Within DFT-r2SCAN, tetragonal MnNi5Al intermetallic (space group P4/mmm) (remark: not the ground state) is found to have a magnetic moment of 0.91 μB/formula unit.
monoclinic BaAcAg2 intermetallic (space group P21/m) was studied in DFT-r2SCAN, where its magnetic moment equals 0.00 μB/formula unit.
cubic MnGa2Al intermetallic (space group Fm-3m) was studied in rSCAN (remark: not the ground state), where its magnetic moment equals 4.01 μB/formula unit.
Within r2SCAN+SOC, tetragonal nickel copper nitride (Ni7CuN2) (space group P4/mmm) (remark: another spin order may be lower) is found to have a magnetic moment of 3.12 μB/formula unit.